Simulation summary

Task: estimate the r2SCAN with HSE06 band edges result for a substitutional tin impurity at the indium site in InMgS4Y [Imma] (growth conditions most conducive to defect formation).
Answer: formation energy with Fermi level at valence band top (charge +1) -1.22 eV and formation energy with Fermi level at valence band top (charge 0) 0.48 eV

Q: What does r2SCAN with HSE06 band edges give for a silicon self-interstitial in HP-clinoenstatite magnesium metasilicate (growth conditions most conducive to defect formation)?
A: The formation energy with Fermi level at valence band top (charge +4) is -6.63 eV, the formation energy with Fermi level at valence band top (charge +3) is -4.32 eV, the formation energy with Fermi level at valence band top (charge +2) is -0.81 eV, the formation energy with Fermi level at valence band top (charge +1) is 3.80 eV, the formation energy with Fermi level at valence band top (charge 0) is 7.81 eV and the formation energy with Fermi level at valence band top (charge -1) is 12.86 eV.